Computed values

Cmc21 Bi2SiO5(100) on Cm InGa3N4(010) [wurtzite (11-20)] by r2SCAN+rVV10 → work of separation (WoS) 2.47 J/m², minimum interfacial distance 1.89 Å